Calculated properties

HSE06 hybrid DFT gives Cd4ZnS2Te3 (R3m) a formation energy of -0.64 eV/atom.
r2SCAN meta-GGA predicts that Zr3Mn7Fe2 (R-3m) has a net magnetization of 0.80 μB/atom.